Crystal & Space group & Functional & Volume per atom [Å^3/atom] \\
\hline
YPd5Ge & P4/mmm, tetragonal & DFT-PBEsol & 16.4 \\